| crystal | symmetry | functional | result |
|---|---|---|---|
| ZrNH | F-43m | r²SCAN+rVV10 | net magnetic moment 0.00 μB/formula unit |
| PbCo(TeO₃)₂ | P2₁/c | r²SCAN+U | total spin moment 0.00 μB/formula unit |
| CuAl₃O₆ | Pc | r²SCAN | magnetic moment per formula unit 0.00 μB |
| B20 MnSi | - | PBE+D3 | net magnetisation per formula unit 0.95 μB |